Crystal; Symmetry; Functional; C_abs/V of a small sphere in water (400–700 nm) [μm²/μm³]; C_abs/V of a small sphere in water (700–1350 nm) [μm²/μm³]
Ga2Pd8Te; C2/m; r2SCAN meta-GGA; 19; 6.0
tin ditelluride (SnTe2); P-3m1; r2SCAN+rVV10; 13; 4.1
AsCaPt5; P4/mmm; r2SCAN meta-GGA; 12; 3.5
Ba2ZnBi3; Pmm2; r2SCAN+rVV10; 13; 4.1
GaMgRu; I4mm; r2SCAN meta-GGA; 16; 6.0
Au4CuGa2La; R-3m; r2SCAN meta-GGA; 21; 3.2
Pd3Sr2Zn; P6_3/mmc; r2SCAN meta-GGA; 20; 6.7
Sc2ZrGaO; P4/mmm; r2SCAN meta-GGA; 15; 5.3
InPd6Ta; P4/mmm; r2SCAN meta-GGA; 9.6; 2.2
Ba2Ga3Sr2; C2/m; r2SCAN meta-GGA; 32; 6.7
Co7Ge6Ti4; Im-3m; r2SCAN meta-GGA; 11; 2.8
Ir2ZnGa2; P4/mbm; r2SCAN meta-GGA; 17; 6.8
Au4LaPt2; I4/mmm; r2SCAN meta-GGA; 19; 4.3
Y2Au4Zn; C2/m; r2SCAN meta-GGA; 18; 6.0
Ag2Au8Sn; C2/m; r2SCAN meta-GGA; 26; 1.9
InLa3Mg3Pt2; P-62m; r2SCAN meta-GGA; 20; 4.8
Mg3Pt2Zn; Cmmm; r2SCAN meta-GGA; 18; 2.1
Sc3PdAl3Sn2; P-62m; r2SCAN meta-GGA; 13; 4.5
Ag3Ba4Mg; Pmm2; r2SCAN meta-GGA; 45; 7.1
AuNbPd14; P4/mmm; r2SCAN meta-GGA; 14; 3.0
BaLa2Mn2O7; I4/mmm; r2SCAN+U; 9.3; 16
CuLaSi3Y; Fmmm; r2SCAN meta-GGA; 14; 5.0
Ni3Si4Ti2; Cmce; r2SCAN meta-GGA; 12; 5.0
CoGaHfIr; F-43m; r2SCAN meta-GGA; 8.7; 6.2